At the DFT-r2SCAN level, ScAgSeS (R3m) shows a volume of the unit cell (hexagonal axes) of 268.4 Å³ and a number of atoms in the cell of 12.
At the DFT-HSE06 level, lithium lanthanum titanium oxide (LiLaTi2O6) (R32) shows a volume of the unit cell (hexagonal axes) of 333.6 Å³ and a number of atoms in the cell of 30.
At the DFT-HSE06 level, LiNa2K3AsP17 (P1) shows a volume of the unit cell (Z = 1) of 632.4 Å³.
At the DFT-PBEsol level, MoTaAsSb (Imm2) shows a volume of the unit cell (Z = 2) of 146.7 Å³ and a volume per atom of 18.33 Å³.
According to DFT-PBEsol, calcium tantalum oxide (Ca2TaO4) (I4/mmm) has a volume of the unit cell (14 atoms) of 186.5 Å³.
According to DFT-PBEsol, gallium phosphide (GaP) has a volume of the unit cell (Z = 4) of 160.8 Å³ and a volume per atom of 20.10 Å³.
According to DFT-PBE, BaYInTe3 (Imm2) has a volume of the unit cell (12 atoms) of 449.4 Å³.
At the DFT-r2SCAN level, intermetallic LaScIn (P4/nmm) shows a volume of the unit cell (Z = 2) of 180.9 Å³.
According to PBE+D3(BJ), Mo2Se3Te (P3m1) has a volume of the unit cell (6 atoms) of 124.6 Å³.
At the DFT-PBEsol level, scandium zinc indium oxide (ScZnInO4) (R3m) shows a volume of the unit cell (hexagonal axes) of 264.2 Å³ and a number of atoms in the cell of 21.
According to PET-OMat-S (machine-learned potential), FePdB (Ima2) has a volume of the unit cell of 127.8 Å³, a number of formula units Z of 4 and a volume per atom of 10.65 Å³.
According to r2SCAN+rVV10, WSeS (P-6) has a volume of the unit cell of 846.7 Å³, a number of atoms in the cell of 42 and a volume per atom of 20.16 Å³.
At the DFT-r2SCAN level, Li7B8C8 (P-3m1) shows a volume of the unit cell (Z = 1) of 181.9 Å³.
At the vdW-DF3-opt2 level, Sb4Te2S (R-3m) shows a volume of the unit cell (hexagonal axes) of 629.7 Å³ and a number of formula units Z of 3.
According to PET-OMAD-S (machine-learned potential), intermetallic Ca2ScPd3 (P4/mmm) has a volume of the unit cell (Z = 1) of 118.4 Å³.
According to PET-MAD-S 1.6 (machine-learned potential), Al5SbP2As2 (P1) has a volume of the unit cell of 462.0 Å³ and a number of formula units Z of 2.
At the r2SCANh level, PbHg2O2 (R-3m) shows a volume of the unit cell (hexagonal axes) of 336.9 Å³ and a number of formula units Z of 3.
According to PET-OMAD-S (machine-learned potential), intermetallic Mg3Pd2Cu (P4/mmm) has a volume of the unit cell (Z = 1) of 92.47 Å³ and a volume per atom of 15.41 Å³.
According to DFT-PBEsol, intermetallic MnFe2Co3 (C2/m) has a volume of the unit cell (Z = 2) of 131.5 Å³ and a volume per atom of 10.96 Å³.
At the DFT-r2SCAN level, L11 CuPt shows a volume of the unit cell (hexagonal axes, Z = 3) of 81.89 Å³.
At the SevenNet-l3i5 (machine-learned potential) level, Al (Ia-3d) shows a volume of the unit cell of 386.5 Å³, a number of atoms in the cell of 16 and a volume per atom of 24.16 Å³.
According to r2SCAN+rVV10, Ge3Se2S (P-3m1) has a volume of the unit cell (Z = 2) of 274.2 Å³.
At the EAM (force field) level, A15 Ta shows a volume of the unit cell of 148.4 Å³ and a number of atoms in the cell of 8.
According to DFT-PBEsol, magnesium osmium oxide (MgOsO4) (Cmmm) has a volume of the unit cell of 130.1 Å³, a number of formula units Z of 2 and a volume per atom of 10.84 Å³.